DFT results

When potassium uranium tin sulfide (K3USn2S6) (space group C2/m, monoclinic) is calculated with r2SCAN+rVV10, the calculated band gap is 1.05 eV.